Computed values

Compound & Space group & Case & Functional & Remark & Defect formation energy E^f for a mid-gap Fermi level [eV] \\
\hline
Cu$_2$GeHgS$_2$Se$_2$ & C2 & N$_{\mathrm{Se}}$, at the defect's most favorable μ limit & r2SCAN with HSE06 band edges & - & 2.90 \\
F$_2$Sr$_2$Te & I4/mmm & H$_{\mathrm{i}}$, at the defect's most favorable μ limit & r2SCAN with HSE06 band edges & - & 2.22 \\
Cd$_4$Se$_3$Te & P$\bar{4}$3m & Te$_{\mathrm{Cd}}$, at the defect's most favorable μ limit & r2SCAN+rVV10 with HSE06 band edges & - & 1.65 \\
Ca$_4$GeP$_4$ & P4$_2$/nmc & Ge$_{\mathrm{P}}$, at the defect's most favorable μ limit & r2SCAN with HSE06 band edges & further charges may be stable & 1.00 \\